Simulation summary

Crystal	Symmetry	Functional	Colour parameter L*	CIELAB red-green coordinate a*	Colour coordinate b*	Metric chroma C*$_{ab}$
AsLaOPd	P4/nmm	DFT-r2SCAN	62	-10	-6	12